At the r²SCAN level, InRuPa (C2/m, no. 12) shows an energy above hull of 0.0 meV/atom, a cohesive energy of 5.55 eV/atom, a states at Fermi level of 0.60 per eV per atom, an unenhanced Sommerfeld coefficient of 4.26 mJ/(mol K²), a density of 11.21 g/cm³ and a formation energy with spin-orbit coupling of -0.532 eV/atom. At the PBEsol+DMFT level, TiY3O (Pm-3m, no. 221) (at the lattice parameters of Y3ZrO) shows an electronic heat capacity coefficient γ of 22.140 mJ/(mol K²). At the r2SCAN+rVV10 level, CoTb5Sb2 (Pnma, no. 62) shows an energy above hull of 0.0 meV/atom, a states at Fermi level of 0.40 per eV per atom, an unenhanced Sommerfeld coefficient of 7.60 mJ/(mol K²), a density of 8.74 g/cm³ and a net moment without 4f moments of 0.00 μB per formula unit. At the r²SCAN level, Ga3BP4 (P-4m2, no. 115) shows a mean linear thermal expansion coefficient at 300 K of 5.012 10⁻⁶/K, a mean Grüneisen parameter at 300 K of 0.797, a heat capacity at constant pressure at 300 K of 165.44 J/(mol K) and an entropy at 298.15 K of 174.88 J/(mol K).